DFT results

Task: estimate the MACE-MPA-0 (machine-learned potential) result for SrAu<sub>2</sub>AlSn (P4/nmm, no. 129).
Answer: cell volume (10 atoms) 238.5 Å³ and volume per atom 23.85 Å³

Q: What does CHGNet 0.3.0 (machine-learned potential) give for Sr<sub>3</sub>TiAl<sub>2</sub>O<sub>9</sub> (P-3m1, no. 164)?
A: The cell volume is 173.7 Å³, the number of atoms in the cell is 15 and the volume per atom is 11.58 Å³.

Q: What does r2SCAN+U give for SrFe5NbO11 (P63mc)?
A: The cell volume is 408.2 Å³ and the number of atoms in the cell is 36.

Q: What does r²SCAN give for YSc<sub>2</sub>Ni<sub>3</sub> (P4/mmm, no. 123)?
A: The cell volume (6 atoms) is 100.2 Å³ and the volume per atom is 16.71 Å³.

Q: What does HSE06 give for TlAgS2 (Pmc21)?
A: The cell volume is 206.2 Å³ and the number of atoms in the cell is 8.

Q: What does HSE06+D3 give for InSb2S4Cl (C2/m)?
A: The cell volume (Z = 4) is 740.5 Å³.

Q: What does r²SCAN give for Ir<sub>3</sub>Be<sub>4</sub> (R-3, no. 148)?
A: The cell volume (hexagonal axes) is 441.4 Å³, the number of formula units Z is 6 and the volume per atom is 10.51 Å³.

Q: What does r²SCAN give for Hg2SnSiP4 (Ama2)?
A: The cell volume is 748.1 Å³ and the number of atoms in the cell is 32.

Q: What does PBEsol give for K2WCl6 (Fm-3m)?
A: The cell volume is 907.6 Å³ and the number of formula units Z is 4.

Q: What does r²SCAN give for Pb<sub>5</sub>Ge<sub>4</sub>Sn (Imm2, no. 44)?
A: The cell volume (20 atoms) is 661.4 Å³ and the volume per atom is 33.07 Å³.

Task: estimate the optB88-vdW result for B<sub>2</sub>NP (P-6m2, no. 187).
Answer: cell volume (Z = 1) 50.10 Å³

Task: estimate the r²SCAN result for alpha-MoB.
Answer: cell volume (Z = 8) 164.6 Å³

Task: estimate the PET-OMat-S (machine-learned potential) result for Cs<sub>3</sub>Sb<sub>2</sub>I<sub>9</sub> (P-3m1, no. 164).
Answer: cell volume 694.8 Å³ and number of atoms in the cell 14

Q: What does rVV10 give for wurtzite InP (P6<sub>3</sub>mc, no. 186)?
A: The cell volume is 107.0 Å³ and the number of atoms in the cell is 4.

Q: What does r²SCAN give for ZnH2 (P42/mnm)?
A: The cell volume (6 atoms) is 50.84 Å³.

Task: estimate the r²SCAN result for TaRhSn (P6<sub>3</sub>/mmc, no. 194).
Answer: cell volume 103.0 Å³, number of atoms in the cell 6 and volume per atom 17.16 Å³

Q: What does PBE give for In<sub>2</sub>GaAs<sub>3</sub> (I-4m2, no. 119)?
A: The cell volume is 332.9 Å³ and the number of atoms in the cell is 12.

Task: estimate the PET-OMat-S (machine-learned potential) result for Hf4Fe2PdPtSb4 (I-4).
Answer: cell volume (Z = 2) 481.4 Å³ and volume per atom 20.06 Å³

Q: What does r²SCAN give for SrAu<sub>6</sub>Si (R-3m, no. 166)?
A: The cell volume (hexagonal axes) is 517.4 Å³, the number of formula units Z is 3 and the volume per atom is 21.56 Å³.

Q: What does MS0 give for Y<sub>4</sub>InSe<sub>2</sub>S (I4/mmm, no. 139)?
A: The cell volume is 397.0 Å³, the number of atoms in the cell is 16 and the volume per atom is 24.81 Å³.

Task: estimate the PET-OMAD-S (machine-learned potential) result for NbMoSi<sub>4</sub> (Cmme, no. 67).
Answer: cell volume 332.2 Å³ and number of formula units Z 4

Task: estimate the r²SCAN result for MgMn<sub>2</sub>Cr<sub>2</sub>Te<sub>5</sub> (P6<sub>3</sub>/mmc, no. 194).
Answer: cell volume (20 atoms) 486.8 Å³ and volume per atom 24.34 Å³

Q: What does LDA give for InGaSe<sub>2</sub> (R3m, no. 160)?
A: The cell volume (hexagonal axes, 24 atoms) is 620.7 Å³.

Q: What does PBEsol give for GaAl<sub>3</sub>N<sub>3</sub>Sb (Cm, no. 8)?
A: The cell volume (Z = 2) is 250.4 Å³ and the volume per atom is 15.65 Å³.

Q: What does LDA give for Cd<sub>5</sub>S<sub>4</sub>Te (I-4m2, no. 119)?
A: The cell volume (20 atoms) is 521.2 Å³.

Q: What does PBEsol give for tetragonal LaAgGe2Al (I-4m2)?
A: The cell volume (10 atoms) is 201.9 Å³.

Q: What does PET-OMat-S (machine-learned potential) give for LaGaSe<sub>2</sub> (Pmc2<sub>1</sub>, no. 26)?
A: The cell volume is 202.1 Å³ and the number of atoms in the cell is 8.

Task: estimate the r²SCAN result for Ti<sub>3</sub>SiO (Cmcm, no. 63).
Answer: cell volume (20 atoms) 259.2 Å³

Q: What does SG4 give for In5N3As2 (C2)?
A: The cell volume is 391.1 Å³, the number of atoms in the cell is 20 and the volume per atom is 19.55 Å³.

Task: estimate the r²SCAN result for TiSiC<sub>2</sub> (P3m1, no. 156).
Answer: cell volume (Z = 1) 46.67 Å³

Task: estimate the r²SCAN result for IrSi (P2<sub>1</sub>3, no. 198).
Answer: cell volume (Z = 4) 106.0 Å³ and volume per atom 13.25 Å³

Q: What does r²SCAN give for K<sub>3</sub>Ca<sub>2</sub>F<sub>7</sub> (I4/mmm, no. 139)?
A: The cell volume (Z = 2) is 428.6 Å³.